| Compound | Symmetry | Case | Method | Volume [Å³/atom] |
|---|---|---|---|---|
| NiCu$_{2}$ | P$\bar{3}$m1 | +0.75% uniaxial strain parallel to [11$\bar{2}$0] | DFT-HSE06 | 11 |